r²SCAN gives Sr$_3$Pd$_4$H$_{12}$ in P4/mmm a cell volume V (Z = 1) of 209.0 Å³ and a volume per atom of 11.00 Å³.
r²SCAN+U gives rhombohedral ferric fluoride a cell volume V (hexagonal axes) of 307.4 Å³ and a number of atoms in the cell of 24.